Simulation summary

With DFT-r2SCAN, we obtain for Lu15YO24 (#5) (remark: without LO-TO splitting) a top optical phonon of 614 cm-1.

With BEEF-vdW, we obtain for HfWSi (#62) a density of states within about 0.4 eV of the Fermi level of 0.401 states/eV per atom.

Calculations on tetragonal InGaP2 (112) [zincblende (110)] covered by cubic CuBr (110), fit 2 with r²SCAN+rVV10 (remark: not checked against measurements) yield a valence offset (film less substrate) of 0.53 eV and a conduction offset (film less substrate) of 0.01 eV.

With DFT-r2SCAN, we obtain for CaCr6S8 (#148) an elastic constant (C11) of 85.5 GPa, an elastic constant (C12) of 27.3 GPa, an elastic constant (C13) of 40.9 GPa, an elastic constant (C33) of 153 GPa, an elastic constant (C44) of 34.2 GPa and an elastic constant (C14) of 11.9 GPa.

With DFT-r2SCAN, we obtain for RbAu(N3)4 (#15) a field gradient Vzz (Rb) of 1.90 ×10²¹ V/m², a field gradient's asymmetry (Rb) of 0.12, a quadrupole coupling size (Rb) of 6.13 MHz and a highest NQR line (Rb) of 3.07 MHz.

Calculations on AgIrS2 (#11) with DFT-r2SCAN yield a rms displacement at 298 K (S, a) of 0.074 Å, a rms displacement at 298 K (S, b) of 0.072 Å and a rms displacement at 298 K (S, c) of 0.069 Å.

Calculations on Co2Ni3Ir (Cmmm) with DFT-r2SCAN yield a volume of 11.4 Å³/atom.

With DFT-r2SCAN, we obtain for Pd8Au2Sn (#12) a bulk modulus of 173 GPa.

With r²SCAN+rVV10, we obtain for hexagonal LaBr3 (P63/m) an electrons per atom (filled shells, La 5d) of 1.6, an electrons per atom (filled shells, La 4f) of 0.2, a band centre from the valence band top (filled shells, La 4f) of -1.19 eV, an electrons per atom (filled shells, Br 4p) of 5.4 and a band centre from the valence band top (filled shells, Br 4p) of -1.56 eV.

Calculations on MgHfCuZn (#216) with SCAN yield a density of states within about 0.2 eV of the Fermi level of 0.369 states/eV per atom and a mean Fermi velocity of 6.784 10⁵ m/s.

Calculations on C3H8N10O (#2) with r²SCAN+rVV10 yield an energy above hull of 272 meV/atom, a cohesive energy of 4.26 eV/atom and a density of 1.73 g/cm³.

Calculations on Cr3IrN (#221) with AM05 yield a density of states within about 0.2 eV of the Fermi level of 1.309 states/eV per atom and a largest spin moment on one atom of 0.000 μB.

Measurements on SrCu2O2 (I41/amd) find a band gap of 3.3 eV (tetragonal, direct). With GW (G₀W₀@r²SCAN), we obtain for SrCu2O2 (I41/amd) a calculated band gap of 2.52 eV.

Calculations on the (10-4) surface plane of KGdGeS4 (#4) (terminated by K (out of K2Gd2) over S, half a layer of K2Gd2, Ge, 3 S, S, 3 S, Ge, KGd2 (out of K2Gd2) and Ge) with r²SCAN+rVV10 yield a calculated gap at face of 2.46 eV.

With r²SCAN shifted to the HSE06 gap, we obtain for LiAuO2 (#98) a refractive index at long wavelengths of 2.33, an electronic permittivity of 5.42, a refractive index at 589 nm of 2.45, a birefringence at long wavelengths of 0.294, a birefringence at 589 nm of 0.354 and a Abbe number of 14.

Calculations on AgAu3Zn5 (#193) with DFT-r2SCAN yield a states at Fermi level with spin-orbit coupling of 0.18 per eV per atom.

With r²SCAN+rVV10, we obtain for amorphous indium aluminum zirconium oxide (In0.57Al0.3Zr0.13O1.565) (remark: a learned potential made the glass; this method failed its lab check; its conductivities tend to be low) a Allen-Feldman thermal conductivity at 300 K of 0.825 W/(m K) and a thermal diffusivity at 300 K of 0.333 mm²/s.

With DFT-r2SCAN, we obtain for FeNiCu (#44) a plasma frequency of 6.90 eV, a rms Fermi velocity of 6.57 ×10⁵ m/s, a resistivity times mean free path of 8.05 ×10⁻¹⁶ Ω m², a lowest plasma frequency of 6.41 eV, a highest plasma frequency of 7.60 eV and a resistivity times mean free path along best axis of 5.66 ×10⁻¹⁶ Ω m².

Calculations on LaTeO (Cmce) with mBEEF yield a density of states within about 0.4 eV of the Fermi level of 0.176 states/eV per atom.

With r²SCAN+rVV10, we obtain for the cubic NiSi2 (111)/trigonal HfS2 (0001) interface (remark: this method failed a lab check: work of separation) a work of separation of 0.881 J/m².

With SCAN, we obtain for Si2Ge3C (#44) (-0.5% biaxial strain in the (001) plane) a density of states within about 0.2 eV of the Fermi level of 0.028 states/eV per atom.

Calculations on BaAuInSn2 (#107) with DFT-r2SCAN yield a nearest neighbours (Au–In) of 2.71 Å, a nearest neighbours (Au–Sn) of 2.81 Å and a nearest neighbours (Ba–In) of 3.71 Å.

Calculations on LaY3(BO3)4 (#155) with r²SCAN shifted to the HSE06 gap yield a refractive index at long wavelengths of 1.72, an electronic permittivity of 2.95, a refractive index at 589 nm of 1.73, a birefringence at long wavelengths of 0.052, a birefringence at 589 nm of 0.054 and a Abbe number of 64.

Calculations on K2HgSiTe4 (#121) with r²SCAN+rVV10 yield a volume of 32.5 Å³/atom.